Simulation summary

r2SCAN meta-GGA predicts that As2BaMn2 [I4/mmm, No. 139] has an enthalpy of formation of -0.99 eV atom⁻¹.

SCAN gives Cl2Cs2K2O [I4/mmm, No. 139] (remark: doubtful) an orientationally averaged effective hole mass (harmonic average) of 1.685 m₀.

r2SCAN meta-GGA gives the (10-10) surface of Nb4V2C3 [P31m] (18.2 Å film) an electron work function of 3.38 eV.

DFT-LDA gives As2Ge2Te5 [P-3m1, No. 164] (under uniaxial strain of -0.75% in the [11-20] direction) an E_strain of 0.389 meV atom⁻¹ and a tension-positive uniaxial stress of -0.637 GPa.

r2SCAN meta-GGA predicts that Cs3H7Mg2 [P2_1/m, No. 11] has an incompressibility of 19 GPa.

DFT (PBEsol) predicts that chalcopyrite CuInSe2 [I-42d, No. 122] (under uniaxial strain of +1.6% in the [110] direction) has an E_strain of 1.181 meV atom⁻¹ and a tension-positive uniaxial stress of 0.997 GPa.

r2SCAN meta-GGA gives AgCa2Cu4Ga3 [P-4m2, No. 115] an electronic density of states at the Fermi level N(EF) of 0.43 per eV per atom.

HSE06+D3(BJ) predicts that C7H4Br2Se [P2_1/m, No. 11] has an enthalpy of formation of 0.17 eV atom⁻¹.

HSE06 + spin-orbit coupling predicts that electrons as charge carriers in C4H5ON2I [P-1, No. 2] has a Seebeck coefficient at 600 K and a carrier concentration of 1e+18 cm⁻³ of -724 uV/K, a Seebeck coefficient at 600 K and a carrier concentration of 1e+19 cm⁻³ of -526 uV/K, a Seebeck coefficient at 600 K and a carrier concentration of 1e+20 cm⁻³ of -328 uV/K and a Seebeck coefficient at 600 K and a carrier concentration of 1e+21 cm⁻³ of -135 uV/K.

HSE06 hybrid DFT predicts that Cr3KSe3 [P6_3/m, No. 176] has a theoretical E_gap of 1.65 eV.

r2SCAN+rVV10 predicts that Cu2O6Se [C2/c, No. 15] has a density ρ of 4.70 g/cc, a formation energy with respect to competing phases of 215 meV atom⁻¹ and a cohesive energy per atom of 3.58 eV atom⁻¹.

r2SCAN+rVV10 predicts that CoGaTaS5 [R3m] has an enthalpy of formation of -0.82 eV atom⁻¹.

HSE06 hybrid DFT gives C8H7KO2Se [P2_1/c, No. 14] a theoretical E_gap of 3.88 eV.

r2SCAN meta-GGA gives Sc3Co2Ge3 [Cmcm] a magnetic ordering temperature in the mean-field approximation of 303 K, a Curie–Weiss temperature of 256 K and a spin-wave bandwidth of 322 meV.

r2SCAN meta-GGA gives La2Pt6As [C2/m] a free-carrier plasma frequency of 3.29 eV, a √⟨v_F²⟩ of 4.68 ×10⁵ m/s, a figure of merit ρ0λ of 22.7 ×10⁻¹⁶ Ω m², a smallest intraband plasma frequency of 2.97 eV, a maximum plasma energy ħω_p of 3.84 eV and a ρ × λ (best axis) of 16.9 ×10⁻¹⁶ Ω m².

HSE06 hybrid DFT gives a (110) film of ZrTaC (about 9 Å thick (on the ordered crystal's own axes), with B for the outermost C) a density of states within about 0.2 eV of the Fermi energy of 0.405 states/eV per atom.